{"formula": "TiAlN", "sg": "I-4m2", "case": "neutral Al vacancy, 30-atom cell", "xc": "r²SCAN", "mean outward shift of the defect site's first shell of neighbours [Å]": 0.115, "largest shift of a host atom [Å]": 0.195}
{"formula": "TaMo3SSe7", "sg": "P3m1, #156", "case": "neutral molybdenum vacancy defect (Vac_Mo) (site 2 of 3), 36-atom supercell", "xc": "r2SCAN+D3(BJ)", "mean outward shift of the defect site's first shell of neighbours [Å]": 0.033, "largest shift of a host atom [Å]": 0.070}
{"formula": "SnPt2S4Se2", "sg": "P3m1, #156", "case": "neutral sulfur vacancy defect (Vac_S) (site 3 of 4), 36-atom supercell", "xc": "HSE06+D3", "mean outward shift of the defect site's first shell of neighbours [Å]": -0.087, "largest shift of a host atom [Å]": 1.254}
{"formula": "Ga6AlSb7", "sg": "R3", "case": "neutral Sb vacancy (site 3 of 3), 28-atom cell", "xc": "r²SCAN", "mean outward shift of the defect site's first shell of neighbours [Å]": -0.330, "largest shift of a host atom [Å]": 0.395}
{"formula": "In3Ga3PAs5", "sg": "Pm, #6", "case": "neutral indium-on-gallium antisite (In_Ga) (site 2 of 3), 24-atom supercell", "xc": "r²SCAN", "mean outward shift of the defect site's first shell of neighbours [Å]": 0.139, "largest shift of a host atom [Å]": 0.154}
{"formula": "BaMgSi", "sg": "Pnma", "case": "neutral Mg vacancy, 24-atom cell", "xc": "r²SCAN", "mean outward shift of the defect site's first shell of neighbours [Å]": 0.163, "largest shift of a host atom [Å]": 0.344}
{"formula": "BaMg6Ga4", "sg": "P-6m2, #187", "case": "neutral magnesium-on-gallium antisite (Mg_Ga) (9-fold site), 33-atom supercell", "xc": "r²SCAN", "mean outward shift of the defect site's first shell of neighbours [Å]": 0.089, "largest shift of a host atom [Å]": 0.100}
{"formula": "Sn3Ge5Se3Te5", "sg": "Pm, #6", "case": "neutral selenium-on-tin antisite (Se_Sn) (site 2 of 3), 32-atom supercell", "xc": "GGA-PBEsol", "mean outward shift of the defect site's first shell of neighbours [Å]": -0.007, "largest shift of a host atom [Å]": 0.196}